r2SCAN predicts that LaAuAl (Imm2) has an energy of formation of -0.8 eV per atom.